First-principles data

formula & space group & case & theory & remark & result \\
\hline
In3N2P & P3m1 & neutral In vacancy (site 6 of 6), 36-atom cell, from the pure elements & LDA & doubtful: it includes the strain energy of another functional's geometry & formation energy 4.91 eV \\
rhombohedral B2O6SnTi & R-3 & - & HSE06 & - & lattice constant a 4.883 Å; lattice constant c 16.24 Å; density 4.220 g/cm³; mean distance to the nearest neighbour 1.546 Å \\
tetragonal Au4HfMg3 & P4/mmm & - & r2SCAN & - & elastic constant (C11) 123 GPa; elastic constant (C12) 87.6 GPa; elastic constant (C13) 90.1 GPa; elastic constant (C33) 127 GPa; elastic constant (C44) 60.7 GPa; elastic constant (C66) 55.7 GPa \\
monoclinic As2CaCuO7 & P21/c & - & r²SCAN+U & - & quadrupole coupling size (Cu) 97.0 MHz; highest NQR line (Cu) 49.4 MHz \\
trigonal Ge6N4O9Sr3 & P3 & - & r2SCAN & - & volume 14.6 Å³ per atom \\
2H-aluminum nitride & - & v_Al–Si_Al pair & HSE06 & v_Al can rearrange into a lower defect & binding energy (positive if they attract) (Fermi level at the valence band's top) -0.43 eV; binding energy (positive if they attract) (Fermi level at mid-gap) 1.78 eV; binding energy (positive if they attract) (Fermi level at the conduction band's bottom) 1.71 eV; binding energy (positive if they attract) (between neutral defects) 4.61 eV \\
monoclinic AuInTe4 & C2/m & +3% biaxial strain in the (001) plane & PBEsol & - & volume 28.5 Å³ per atom \\
orthorhombic Ba2N4RbRe & Pmn21 & - & r2SCAN & - & formation energy -0.86 eV per atom \\